{"formula": "tetragonal EuCrO4", "sg": "I41/amd", "case": "(100) slab, 7.3 Å thick", "xc": "DFT (PBEsol)", "average nearest-neighbour interatomic distance [Å]": 1.772, "geometric slab thickness excluding atomic radii [Å]": 6.213, "smallest interatomic separation [Å]": 1.623}
{"formula": "hexagonal NdPdZn", "sg": "P-62m", "xc": "r2SCAN meta-GGA", "incompressibility [GPa]": 87}
{"formula": "Cd4Te3Se", "sg": "P-43m", "xc": "r2SCAN+rVV10", "lattice thermal conductivity along the most conductive direction at 300 K (BTE, r2SCAN) [W m-1 K-1]": 3.36}
{"formula": "cubic BiCu3Mn4O12", "sg": "Im-3", "xc": "HSE06 hybrid DFT", "largest unsigned sphere-projected magnetic moment among manganese sites [Bohr magnetons]": 2.93, "largest unsigned sphere-projected magnetic moment among copper sites [Bohr magnetons]": 0.73}
{"formula": "SrIn2I4", "sg": "C2/m", "case": "(001) surface, 16.4 Å film", "xc": "r2SCAN-L", "E_vac − E_CBM [eV]": 2.79}
{"formula": "Co3GaN", "sg": "Pm-3m", "xc": "r2SCAN meta-GGA", "ε″ (interband, 3 eV)": 11, "ε″ (interband, 5 eV)": 17}
{"formula": "tetragonal Mg2HgZnS4", "sg": "I-42m", "case": "Zn antisite on the Mg site (Zn_Mg)", "xc": "r2SCAN with HSE06 band edges", "remark": "further charges may be stable", "(2+/0) defect level above the top of the valence band [eV]": 0.12, "(2+/0) defect level below the bottom of the conduction band [eV]": 2.67}
{"formula": "cubic La3AlO", "sg": "Pm-3m", "xc": "HSE06 hybrid DFT", "calculated electronic band gap [eV]": 0.00}
{"formula": "indium hafnium zinc oxide glass (In0.57Hf0.25Zn0.18O1.535)", "xc": "r2SCAN+rVV10", "remark": "a learned potential made the glass", "high-frequency dielectric constant": 4.31, "static dielectric constant (electronic + ionic)": 17.3}
{"formula": "hexagonal ZrFe6Ge4Si2", "sg": "P6/mmm", "xc": "HSE12s", "magnetic moment [μ_B/atom]": 0.00}
{"formula": "trigonal MnFe2Ni", "sg": "P3m1", "case": "(11-20) slab, 6.1 Å thick", "xc": "DFT-LDA", "remark": "doubtful: the cells may differ in a second way, such as a distortion that only some of them made, so their differences needn't come from the stated change", "WF [eV]": 4.00}
{"formula": "orthorhombic gallium monoxide", "sg": "Pbca", "case": "temperature: 300, bands: hse06, carriers: electrons, doping: 19", "xc": "strained cells' levels (r2SCAN, without spin-orbit coupling)", "conduction-band deformation potential [eV]": 7.3}
{"formula": "hexagonal La3Mg2Pd3", "sg": "P63/mcm", "xc": "r2SCAN meta-GGA", "average La Bader charge [e]": 1.16, "average Mg Bader charge [e]": 1.37, "average Pd Bader charge [e]": -2.03}
{"formula": "AlN", "sg": "Pa-3", "lab value": "AlN (2H, P63mc): band gap = 6.2 eV (direct)", "xc": "DD-r2SCANH", "calculated electronic band gap [eV]": 4.24}
{"formula": "tetragonal V2Rh9Al", "sg": "P4/mmm", "xc": "r2SCAN meta-GGA", "remark": "metallic, and in good metals electrons carry most of the heat", "ratio of bulk modulus to shear modulus": 1.84, "speed of longitudinal sound waves [km s⁻¹]": 6.47, "shear sound velocity [km s⁻¹]": 3.63, "Debye-averaged speed of sound [km s⁻¹]": 4.04, "Debye temperature θD [K]": 505, "minimum lattice thermal conductivity [W m-1 K-1]": 1.3}
{"formula": "Mo6N", "sg": "P-31m", "xc": "optB88-vdW", "volume per atom [Å³/atom]": 14.5}
{"formula": "orthorhombic calcium hydride", "case": "at a temperature of 600 K", "xc": "r2SCAN meta-GGA", "phononic part of the thermal conductivity [W m-1 K-1]": 5.0, "isotopically pure κph [W m-1 K-1]": 5.1, "lattice thermal conductivity at a grain size of 100 nm [W m-1 K-1]": 4.4, "phonon thermal diffusivity [mm²/s]": 1.8, "volumetric heat capacity at constant volume [MJ/(m³ K)]": 2.78, "heat-capacity-weighted mean anharmonic linewidth relative to frequency (%)": 6.1}
{"formula": "triclinic GdCuW2O8", "sg": "P-1", "xc": "r2SCAN meta-GGA", "5d orbital population per W atom (occupied states)": 3.1, "band center ε_5d − E_VBM of occupied W states [eV]": -6.17, "2p orbital population per O atom (occupied states)": 4.8, "band center ε_2p − E_VBM of occupied O states [eV]": -4.58}
{"formula": "orthorhombic Ni8Ge3Si", "sg": "Imm2", "case": "neutral Ni vacancy (V_Ni) (site 1 of 5), supercell size: 36 atoms", "xc": "r2SCAN meta-GGA", "mean radial shift ⟨Δr⟩ of the defect's first neighbours (negative if inward) [Å]": -0.070, "largest displacement of a host atom [Å]": 0.294}
{"formula": "cubic ScPtPdIn", "sg": "F-43m", "case": "-2.4% isotropic strain within the (111) plane", "xc": "HSE06 hybrid DFT", "minimum optical phonon frequency ω_min at the Γ point (imaginary modes negative) [cm-1]": 74.02}
{"formula": "tetragonal Sc3CrPd12", "sg": "P4/mmm", "xc": "r2SCAN meta-GGA", "ΔEf [eV per atom]": -0.68}
{"formula": "orthorhombic NbFe2B", "sg": "Cmcm", "xc": "r2SCAN meta-GGA", "PDOS(EF) of niobium 4d orbitals per eV per atom of Nb": 0.63, "PDOS(EF) of iron 3d orbitals per eV per atom of Fe": 0.79, "PDOS(EF) of boron 2p orbitals per eV per atom of B": 0.14}
{"formula": "Cu3VS4(110) [P-43m] covered by Si3N4(10-10) [P31c]", "xc": "r2SCAN+rVV10 with HSE06 band edges", "valence band step from Cu3VS4 to Si3N4 [eV]": -0.0918, "conduction band step from Cu3VS4 to Si3N4 [eV]": 4.05}
{"formula": "tetragonal Fr3KPo2", "sg": "P-4m2", "xc": "r2SCAN+rVV10", "in-plane electron effective mass m*ab [mₑ]": 0.26, "effective electron mass in the c direction [mₑ]": 0.27}